| crystal | space group | functional | result |
|---|---|---|---|
| Bi3F16Fe2Sb | Cm, No. 8 | DFT (PBEsol) | conventional cell volume 634.5 Å³; number of formula units Z 2 |
| Sr2Cu4Zn5 | Fmmm | DFT (r2SCAN) | cell volume (Z = 4) 802.1 Å³ |
| lanthanum gold oxide (LaAuO2) | R-3m, No. 166 | hybrid DFT (HSE06) | unit cell volume (hexagonal axes, 12 atoms) 232.1 Å³ |
| Ir3TiAl4 intermetallic | P2/m, No. 10 | DFT (r2SCAN) | unit cell volume 113.0 Å³; number of formula units Z 1 |
| V2NiIr9 | P4/mmm | DFT (r2SCAN) | conventional cell volume (12 atoms) 164.4 Å³; volume per atom 13.70 Å³ |
| OsPSb | P2_1/c, No. 14 | r²SCAN+rVV10 | unit-cell volume (Z = 4) 214.6 Å³ |
| titanium indium bismuth arsenide (Ti15In6Bi2As) | Fmmm, No. 69 | hybrid DFT (HSE06) | volume of the conventional unit cell (96 atoms) 1742 Å³ |
| magnesium indium silicide (Mg5InSi) | P4/mmm, No. 123 | SCAN+rVV10 | unit cell volume 151.5 Å³; number of formula units Z 1 |